Computed values

When the 155Gd Mössbauer spectrum of GdY7O12 in I212121 is calculated with DFT (r2SCAN), the isomer shift against a source in SmPd3 (Gd) is 0.48 mm/s, the quadrupole coupling (Gd) is -6.49 mm/s, the field gradient Vzz (Gd) is -14.8 ×10²¹ V/m² and the field gradient's asymmetry (Gd) is 0.53. When recoil-free γ-ray resonance absorption by gadolinium-155 in GdPoCl in P4/nmm, #129 is calculated with r²SCAN+rVV10, the isomer shift against a source in SmPd3 (Gd) is 0.66 mm/s, the quadrupole coupling (Gd) is -0.75 mm/s, the field gradient Vzz (Gd) is -1.69 ×10²¹ V/m² and the field gradient's asymmetry (Gd) is 0.02.